DFT results

## Ga2B3P5 (space group Imm2)
DFT-r2SCAN results
unit-cell volume (Z = 2): 293.6 Å³

## SrCoF4 (space group I4/mcm)
PBE+U results
unit-cell volume: 357.4 Å³
number of atoms in the cell: 24

## Sc2BiSbO8 (space group Immm)
DFT-PBEsol results
unit-cell volume: 296.1 Å³
number of atoms in the cell: 24

## GdBi2O4I (space group P4/mmm)
MACE-MPA-0 (machine-learned potential) results
unit-cell volume: 152.7 Å³
number of formula units Z: 1
volume per atom: 19.08 Å³

## In5GaSbAs5 (space group Cm)
MACE-MPA-0 (machine-learned potential) results
unit-cell volume (24 atoms): 715.0 Å³

## Na5InS4 (space group P21/m)
r²SCAN+rVV10 results
unit-cell volume (Z = 2): 454.4 Å³

## PtAl5 (space group I4/mcm)
SG4 results
unit-cell volume: 399.6 Å³
number of atoms in the cell: 24
volume per atom: 16.65 Å³

## Zr3Sn2C2 (space group P-3m1)
DFT-r2SCAN results
unit-cell volume: 125.3 Å³
number of atoms in the cell: 7

## Ga2AlAsSe3 (space group P1)
DFT-r2SCAN results
unit-cell volume (Z = 1): 169.5 Å³
volume per atom: 24.21 Å³

## Al4SbAs3 (space group P-43m)
DFT-PBEsol results
unit-cell volume: 194.7 Å³
number of formula units Z: 1

## GaN5O14 (space group I-4)
rev-vdW-DF2 results
unit-cell volume (40 atoms): 500.0 Å³
volume per atom: 12.50 Å³

## Bi2Sb2S3Se3 (space group Pmc2_1)
rVV10 results
unit-cell volume: 549.1 Å³
number of formula units Z: 2
volume per atom: 27.45 Å³

## fluorite iridium oxide
DFT-r2SCAN results
unit-cell volume: 118.6 Å³
number of atoms in the cell: 12

## Cd3In2Al (space group Cmmm)
DFT-PBEsol results
unit-cell volume: 270.9 Å³
number of formula units Z: 2

## MgAu2Al2 (space group P-3m1)
DFT-r2SCAN results
unit-cell volume (5 atoms): 90.70 Å³

## Mn2FeNi3 (space group Pmmm)
MEAM (force field) results
unit-cell volume: 69.81 Å³
number of atoms in the cell: 6
volume per atom: 11.63 Å³